Calculated properties

We ran DFT-r2SCAN on ZrSiO4 (R-3m) and found that its volume of the conventional unit cell (hexagonal axes) is 169.6 Å³ and its number of atoms in the cell is 18.
When calcium titanium oxide (Ca$_2$Ti$_3$O$_8$) (#65) is calculated with r²SCAN+rVV10, the volume of the conventional unit cell is 292.0 Å³, the number of formula units Z is 2 and the volume per atom is 11.23 Å³.
We ran r²SCAN+rVV10 on Li2AuSb (F-43m) and found that its volume of the conventional unit cell is 277.6 Å³, its number of formula units Z is 4 and its volume per atom is 17.35 Å³.
When magnesium iridium boride (MgIr$_2$B$_2$) (#129) is calculated with DFT-r2SCAN, the volume of the conventional unit cell (Z = 2) is 122.2 Å³ and the volume per atom is 12.22 Å³.
When SnGeC8 (Cm) is calculated with DFT-r2SCAN, the volume of the conventional unit cell is 170.8 Å³ and the number of atoms in the cell is 20.
When W2C (P-31m) is calculated with DFT-PBEsol, the volume of the conventional unit cell is 111.0 Å³ and the number of formula units Z is 3.
We ran r²SCAN+rVV10 on Cs4KBr5 (P4/mmm) and found that its volume of the conventional unit cell is 370.7 Å³ and its number of formula units Z is 1.
We ran PET-OMat-S (machine-learned potential) on Pb3Zn5S8 (P3m1) and found that its volume of the conventional unit cell is 400.1 Å³ and its number of formula units Z is 1.
We ran r²SCAN+U on KFePdF6 (F-43m) and found that its volume of the conventional unit cell is 553.0 Å³ and its number of atoms in the cell is 36.
We ran DFT-r2SCAN on La$_2$PdCu$_5$ intermetallic (#63) and found that its volume of the conventional unit cell (Z = 4) is 590.4 Å³.
We ran Stillinger-Weber (force field) on Cd3HgZn2Se6 (Cm) and found that its volume of the conventional unit cell (24 atoms) is 624.3 Å³.
We ran vdW-DF on strontium gold zinc silicide (SrAuZn$_2$Si) (#42) and found that its volume of the conventional unit cell (20 atoms) is 427.4 Å³ and its volume per atom is 21.37 Å³.
When Li$_2$In$_2$Te$_3$S (#5) is calculated with DFT-PBEsol, the volume of the conventional unit cell is 472.9 Å³, the number of formula units Z is 2 and the volume per atom is 29.55 Å³.
When NaVO3 (Cmcm) is calculated with r²SCAN+U, the volume of the conventional unit cell (20 atoms) is 292.8 Å³.
We ran DFT (LDA) on cesium sodium chloride (Cs$_3$NaCl$_4$) (#221) and found that its volume of the conventional unit cell (8 atoms) is 283.3 Å³ and its volume per atom is 35.41 Å³.
When zinc germanium dinitride (ZnGeN$_2$) (#187) is calculated with vdW-DF, the volume of the conventional unit cell (4 atoms) is 58.85 Å³.
We ran r²SCAN+rVV10 on rock-salt strontium monoselenide and found that its volume of the conventional unit cell (8 atoms) is 243.3 Å³.
When potassium silver bromide (KAgBr$_3$) (#62) is calculated with DFT-r2SCAN, the volume of the conventional unit cell is 610.4 Å³ and the number of atoms in the cell is 20.
When tantalum niobium carbide (TaNb$_2$C$_3$) (#164) is calculated with DFT-PBE, the volume of the conventional unit cell (Z = 1) is 67.30 Å³.
We ran DFT-PBEsol on Cu2GaScO4 (P-3m1) and found that its volume of the conventional unit cell is 94.32 Å³ and its number of atoms in the cell is 8.
We ran DFT-r2SCAN on YNiSi (Pnma) and found that its volume of the conventional unit cell is 203.5 Å³ and its number of atoms in the cell is 12.
When triclinic ordered AlGaSe0.25S0.25Te2.5 (No. 1) is calculated with DFT-PBEsol, the volume of the conventional unit cell (20 atoms) is 591.9 Å³ and the volume per atom is 29.59 Å³.
When europium copper aluminum fluoride (EuCuAlF$_6$) (#163) is calculated with PBE+U, the volume of the conventional unit cell (18 atoms) is 261.9 Å³.
We ran DFT-PBEsol on silver cadmium gallium selenide (AgCd$_2$GaSe$_4$) (#8) and found that its volume of the conventional unit cell is 419.9 Å³ and its number of atoms in the cell is 16.
When perovskite dysprosium orthogallate is calculated with r²SCAN+rVV10, the volume of the conventional unit cell is 218.0 Å³ and the number of atoms in the cell is 20.
When Ta8Fe16Zn3Ge5 (P4/mmm) is calculated with DFT-r2SCAN, the volume of the conventional unit cell (Z = 1) is 421.1 Å³.
When scandium tungsten carbide (Sc$_2$W$_3$C$_5$) (#194) is calculated with DFT-PBE, the volume of the conventional unit cell (Z = 2) is 220.0 Å³.
When trisodium orthovanadate (Na$_3$VO$_4$) (#215) is calculated with vdW-DF, the volume of the conventional unit cell is 125.5 Å³ and the number of formula units Z is 1.
When terbium manganese germanide (TbMnGe) (#62) is calculated with DFT-r2SCAN, the volume of the conventional unit cell (12 atoms) is 240.7 Å³.
We ran PET-OMat-S (machine-learned potential) on Rh$_2$In$_2$Sn intermetallic (#164) and found that its volume of the conventional unit cell (5 atoms) is 98.95 Å³ and its volume per atom is 19.79 Å³.
We ran MACE-MPA-0 (machine-learned potential) on cadmium zinc oxide (CdZn$_2$O$_3$) (#157) and found that its volume of the conventional unit cell (Z = 2) is 165.8 Å³.
We ran r²SCAN+rVV10 on Rb$_2$GeTeSe$_2$ (#12) and found that its volume of the conventional unit cell is 855.6 Å³ and its number of atoms in the cell is 24.